RhZn3CuO5 (No. 156), temperature: 300; Boltzmann equation in r2SCAN; isotropic average of the lattice thermal conductivity at 300 K at the r2SCAN level 23.9 W/mK; r2SCAN BTE phonon thermal conductivity κph in the direction of poorest heat conduction at 300 K 10.28 W/mK; lattice thermal conductivity anisotropy ratio κ_max/κ_min at 300 K (BTE, r2SCAN) 2.99; r2SCAN BTE mode-averaged phonon linewidth normalized by frequency at 300 K 0.7 %; coherence fraction κC/(κP + κC) at 300 K from r2SCAN BTE calculations 1 %
Co3Si (P63/mmc), (0001) surface, 7.9 Å film; DFT-LDA; near-Fermi-level density of states (DOS, window half-width ≈ 0.2 eV) 1.513 states/eV per atom; spin polarisation near the Fermi level -58.53 %; largest atomic spin magnetic moment 1.183 Bohr magnetons
ZnMoTi2 (No. 225); r2SCAN meta-GGA; volumetric mass density 6.89 g/cm³; energy above the convex hull of competing phases 37 meV per atom; cohesive energy (E_coh) 4.29 eV per atom; total DOS at the Fermi energy 1.01 per eV per atom
MoLi2O3 (No. 12); r2SCAN+U; volumetric mass density 4.69 g/cm³; energy above the convex hull of competing phases 18 meV per atom; vs experimental value: MoLi2O3 (α, cubic, Fm-3m): density 4.89 g/cm³ (X-ray density, X-ray diffraction)
PbNi4Tb (No. 216); r2SCAN meta-GGA; volumetric mass density 11.31 g/cm³; energy above the convex hull of competing phases 73 meV per atom; total DOS at the Fermi energy 0.84 per eV per atom
hexagonal WC (P-6m2), at 5 GPa; r2SCAN meta-GGA; min. optical phonon freq. at Γ (imag. as negative) 585.4 cm^-1; basal-plane resistivity due to electron-phonon scattering at 300 K 12.07 micro-ohm cm; e-ph resistivity at 300 K (I ∥ c) 11.86 micro-ohm cm; electron-phonon coupling strength λ 0.156; mean free path of electrons at 300 K 26.22 nm; vs experimental value: WC (P-6m2) at ambient pressure: resistivity 19.2 μΩ cm (printed as conductivity); WC (WC type, P-6m2) at ambient pressure: resistivity 19.2 μΩ cm
YLiSb2 (No. 129); r2SCAN meta-GGA; ΔEf -0.93 eV per atom
ordered Ga0.25Al0.75As (No. 115); DFT (PBEsol); cell parameter a 4.017 angstrom; unit cell dimension c 11.34 angstrom; volumetric mass density 4.086 g/cm³; mean nearest-neighbor separation 2.458 angstrom
Ti3O4 (No. 227); r2SCAN meta-GGA; mean atomic volume 11.0 Å³/atom
PbSi3O8 (No. 71); DFT (PBEsol); Hill shear modulus 115.8 GPa; Young's modulus (Voigt–Reuss–Hill average) 297.5 GPa; highest Γ-point phonon frequency of the simulation cell 878.0 cm^-1; isotropic Poisson ratio (VRH) 0.285; vL (polycrystal) 7.869 km s⁻¹; polycrystalline transverse sound velocity 4.317 km s⁻¹
ordered Cs0.5Rb0.5CuSe (No. 38); r2SCAN+rVV10; ΔEf -0.81 eV per atom
Al2RuTi (No. 216); WC; average electron effective mass 0.42 m0